compound	space group	functional	result
Zn₂BrCl₃	Pmm2, No. 25	r²SCAN+rVV10	mean atomic volume 24.7 Å3/atom
Zr4RhFe	I422	PET-OMat-S (machine-learned potential)	ΔH_f -0.34 eV/atom
InCu₂Y	Pmma, No. 51	DFT-r2SCAN	ΔH_f -0.37 eV/atom
PtTi₃O	I4/mcm, No. 140	DFT-r2SCAN	K_0 194 GPa